Calculated properties

* MgTi2O2(PO4)2 [P21/c]: r2SCAN meta-GGA Fröhlich α (electrons) 5.38, dimensionless Fröhlich hole–phonon coupling constant 4.62, polaron binding energy E_p (holes) 452 meV, average ħω_LO 91 meV